[PBEsol] wurtzite AgBr: unit cell volume (Z = 2) = 115.5 Å³
[SevenNet-0 (machine-learned potential)] CuMg5 (P-62m): unit cell volume (6 atoms) = 120.3 Å³, volume per atom = 20.04 Å³
[r²SCAN] B2InNdRh6 (P4/mmm): unit cell volume = 145.1 Å³, number of atoms in the cell = 10, volume per atom = 14.51 Å³
[r²SCAN+U] F12PaPu2 (C2/m): unit cell volume = 925.8 Å³, number of atoms in the cell = 60
[r²SCAN] BeCdSi2P4 (I-4): unit cell volume = 302.1 Å³, number of atoms in the cell = 16
[LDA] cubic Cl6K2Te: unit cell volume (36 atoms) = 926.6 Å³, volume per atom = 25.74 Å³
[MACE-MPA-0 (machine-learned potential)] Cu2GeZn2 (P-3m1): unit cell volume = 75.82 Å³, number of atoms in the cell = 5, volume per atom = 15.16 Å³
[r²SCAN] La3SnC (Pm-3m): unit cell volume (5 atoms) = 142.7 Å³, volume per atom = 28.53 Å³
[PET-OMat-S (machine-learned potential)] AsHf2P5Y4 (C2/m): unit cell volume = 507.9 Å³, number of formula units Z = 2
[r²SCAN] Ag3Si (Pmm2): unit cell volume = 67.04 Å³, number of formula units Z = 1
[r²SCAN] SbAsTe3 (P21/m): unit cell volume = 328.5 Å³, number of atoms in the cell = 10
[r²SCAN] Al4Cu3LaO12 (Im-3): unit cell volume = 370.0 Å³, number of atoms in the cell = 40
[r²SCAN] CsGeF3 (R3m): unit cell volume (hexagonal axes) = 319.1 Å³, number of atoms in the cell = 15
[r²SCAN] AlCdSSb (P3m1): unit cell volume = 109.3 Å³, number of atoms in the cell = 4, volume per atom = 27.32 Å³
[HSE12s+SOC] Bi2CdGa (Fm-3m): unit cell volume (16 atoms) = 435.8 Å³
[SevenNet-l3i5 (machine-learned potential)] HfTiRuNi (P4mm): unit cell volume = 62.85 Å³, number of formula units Z = 1
[HSE06] wolframite-type ScTaO4 (P2/c): unit cell volume (Z = 2) = 139.4 Å³
[r²SCAN] CsKO4Sb2 (C2): unit cell volume (16 atoms) = 362.9 Å³, volume per atom = 22.68 Å³
[WC] K2LiNaSe4Zn2 (C222): unit cell volume (20 atoms) = 472.5 Å³
[r²SCAN+rVV10] rock salt LaN (Fm-3m): unit cell volume = 148.0 Å³, number of atoms in the cell = 8, volume per atom = 18.50 Å³
[PET-OMat-S (machine-learned potential)] N2TiZr (P-6m2): unit cell volume (4 atoms) = 43.65 Å³
[PBEsol] SrCa2Tl2As4 (C2/m): unit cell volume = 523.7 Å³, number of atoms in the cell = 18, volume per atom = 29.09 Å³
[HISS+SOC] CaPbSO6 (P312): unit cell volume (Z = 1) = 108.7 Å³
[LDA] CsO3Cl (R3m): unit cell volume (hexagonal axes) = 247.2 Å³, number of atoms in the cell = 15
[r²SCAN+U] Nd2NiO4 (I4/mmm): unit cell volume = 180.6 Å³, number of formula units Z = 2
[r²SCAN] CoCuNi4W2 (P4/mmm): unit cell volume (8 atoms) = 94.76 Å³, volume per atom = 11.84 Å³
[r²SCAN+rVV10] CoScSi2Ti (C2/m): unit cell volume (20 atoms) = 293.6 Å³, volume per atom = 14.68 Å³
[PBEsol] P3Sn4 (R-3m): unit cell volume (hexagonal axes, Z = 3) = 475.0 Å³, volume per atom = 22.62 Å³
[PBEsol] Al6PtSi2 (P-62m): unit cell volume = 144.8 Å³, number of formula units Z = 1
[AM05] cubic InN: unit cell volume (Z = 4) = 127.7 Å³
[r²SCAN] PuSb (P63/mmc): unit cell volume (Z = 2) = 127.9 Å³
[r²SCAN] Hf3O8Zr (P-4m2): unit cell volume = 169.2 Å³, number of atoms in the cell = 12